Simulation summary

PET-OMat-S (machine-learned potential) predicts that CsSbCl6 (space group R-3) has a lowest optical phonon at the zone centre (negative if imaginary) of 21.14 cm⁻¹.

r2SCAN predicts that LaCoCuSi2 (space group I-4m2) (remark: metallic, and in good metals electrons carry most of the heat) has a bulk over shear modulus of 1.42, a longitudinal sound speed of 5.94 km/s, a transverse sound speed of 3.58 km/s, a mean sound speed of 3.95 km/s, a Debye temperature of 460 K and a minimum lattice thermal conductivity of 1.1 W/(m K).